r2SCAN meta-GGA predicts that K3OsNb2O9 in P-3m1 has a cell volume V of 186.4 Å³ and a number of atoms in the cell of 15. EAM (force field) gives CuAl7 in C2/m a unit cell volume of 237.2 Å³, a number of formula units Z of 2 and a volume per atom of 14.82 Å³. rev-vdW-DF2 predicts that ordered NiCl1.5Br0.5 in C2/m has a unit cell volume of 493.1 Å³ and a number of atoms in the cell of 24. PET-OMat-S (machine-learned potential) gives rock-salt CoO in Fm-3m (remark: not the ground state) a unit cell volume of 78.93 Å³ and a number of atoms in the cell of 8. r2SCAN+rVV10 gives Ge(NH2)2 in C2/c a conventional cell volume (Z = 4) of 264.3 Å³ and a volume per atom of 9.440 Å³. DFT (PBEsol) predicts that Li2UBr6 in C2/m has a unit cell volume of 518.9 Å³, a number of atoms in the cell of 18 and a volume per atom of 28.83 Å³. r2SCAN+rVV10 predicts that Cs2PbO2 in P-1 has a conventional cell volume of 552.4 Å³ and a number of formula units Z of 4. AM05 predicts that skutterudite RhSb3 has a conventional cell volume of 789.1 Å³, a number of atoms in the cell of 32 and a volume per atom of 24.66 Å³. r2SCAN meta-GGA gives KCaCO3F in P-6m2 a conventional cell volume (7 atoms) of 100.1 Å³. r2SCAN meta-GGA predicts that YCo2 in I4_1/amd has a unit cell volume (12 atoms) of 208.6 Å³ and a volume per atom of 17.38 Å³. r2SCAN+rVV10 gives NaSbBr6 in R3 a unit cell volume (hexagonal axes) of 756.7 Å³ and a number of atoms in the cell of 24. r2SCAN meta-GGA gives NiSi3 in P6_3/mcm a conventional cell volume (16 atoms) of 247.0 Å³. r2SCAN meta-GGA gives CoIr8 in I4/mmm a unit cell volume (Z = 2) of 250.4 Å³. BEEF-vdW predicts that Rb2K2AuBr2Cl in P2/m has a unit cell volume of 329.0 Å³ and a number of formula units Z of 1. PBE+U predicts that MgZnMnO4 in Imma has a volume of the unit cell (28 atoms) of 298.5 Å³. SevenNet-0 (machine-learned potential) gives HfZr2TiO8 in I-4 a cell volume V of 271.4 Å³ and a number of formula units Z of 2.